Formula, Method, Remark, Result
BaHCl(101)/KTaO3(110), r²SCAN+rVV10, -, ideal work of separation 1.18 J/m2; shortest interatomic distance across the interface 1.87 Å; potential step due to the interface dipole -0.16 eV
Ru(10-11)/SrCu2O2(100), r²SCAN+rVV10, this method failed a lab check: work of separation, ideal work of separation 1.96 J/m2
Co-terminated CoSi(111) covered by Bi(0001), r²SCAN+rVV10, -, ideal work of separation 1.03 J/m2; contact angle θ 0 °; interfacial distance 1.64 Å
KLaTe2(10-14)/MgO(100), r²SCAN+rVV10, -, ideal work of separation 0.415 J/m2; shortest interatomic distance across the interface 2.46 Å; potential step due to the interface dipole 0.714 eV
cubic GaN(110)/BP(110), r²SCAN+rVV10, -, ideal work of separation 4.09 J/m2; shortest interatomic distance across the interface 1.58 Å; potential step due to the interface dipole -1.39 eV
R-3m NaInSe2(10-14) on F-43m CdSe(110), r²SCAN+rVV10, -, ideal work of separation 0.52 J/m2; shortest interatomic distance across the interface 2.71 Å; potential step due to the interface dipole -0.93 eV
Zr3AlN(001)/TiSi2(111) [Fddd], r²SCAN+rVV10, -, ideal work of separation 3.05 J/m2; shortest interatomic distance across the interface 2.41 Å; Φ(Zr3AlN) − Φ(TiSi2) -0.62 eV
Fm-3m K2PtCl6(111) on Fm-3m HfO2(111), r²SCAN+rVV10, -, ideal work of separation 0.40 J/m2; shortest interatomic distance across the interface 3.03 Å; potential step due to the interface dipole -0.76 eV